First-principles data

compound & functional & remark & result \\
\hline
tetragonal Ti5Se4(100) on top of fcc rhodium(111) & r2SCAN+rVV10 & - & W_sep 2.35 J m-2; minimum atom–atom distance between film and substrate 2.22 Å; work function of Ti5Se4 minus that of Rh -1.70 eV \\
Pt(001) on LaGaO3(120) (orthorhombic perovskite structure) & r2SCAN+rVV10 & this method failed a lab check: a work of adhesion's change between two substrates & W_sep 1.45 J m-2; work of adhesion (limited to the metal's work of cohesion) 1.45 J m-2; contact angle (CA) 115 ° \\
cubic calcium(100) on top of rhombohedral calcium carbonate (10-14) & r2SCAN+rVV10 & this method failed a lab check: work of separation & W_sep 0.704 J m-2 \\
hexagonal aluminum nitride (10-10) on top of tetragonal CsAgO(110) & r2SCAN+rVV10 & - & W_sep 1.42 J m-2; minimum atom–atom distance between film and substrate 1.78 Å; interface dipole potential step ΔV 4.49 eV \\
R-3m GaGeTe(0001) on R-3m La2GeI2(0001) & r2SCAN+rVV10 & - & W_sep 0.190 J m-2; minimum atom–atom distance between film and substrate 3.98 Å; interface dipole potential step ΔV -0.0142 eV \\
orthorhombic ditungsten carbide (101) on top of hexagonal titanium(10-10) & r2SCAN+rVV10 & - & W_sep 5.69 J m-2; minimum atom–atom distance between film and substrate 1.98 Å; work function of W2C minus that of Ti 0.31 eV \\
tungsten(110)/Ta-ended tungsten carbide-type tantalum nitride (10−11) stack & r2SCAN+rVV10 & - & W_sep 5.33 J m-2; work of adhesion (limited to the metal's work of cohesion) 5.33 J m-2; contact angle (CA) 69 °; interfacial separation 2.24 Å \\
marcasite-type nickel diantimonide (010) on top of α2-Ti3Al(0001) & r2SCAN+rVV10 & - & W_sep 2.42 J m-2; minimum atom–atom distance between film and substrate 2.60 Å; work function of NiSb2 minus that of Ti3Al 0.50 eV \\